{"formula": "Ta5Ge3B", "sg": "P6_3/mcm, no. 193", "xc": "r2SCAN", "average interband ε_2 from 800 to 2500 nm": 44.3, "volume-normalized absorption cross-section of a small spherical particle in water, averaged over λ = 700–1350 nm [μm² per μm³]": 4.6, "volume-normalized absorption cross-section of a small spherical particle in water, averaged over λ = 400–700 nm [μm² per μm³]": 13.3}
{"formula": "Ti5NbC6", "sg": "C2/m, no. 12", "xc": "r2SCAN", "average interband ε_2 from 800 to 2500 nm": 9.7, "volume-normalized absorption cross-section of a small spherical particle in water, averaged over λ = 700–1350 nm [μm² per μm³]": 6.3, "volume-normalized absorption cross-section of a small spherical particle in water, averaged over λ = 400–700 nm [μm² per μm³]": 9.4}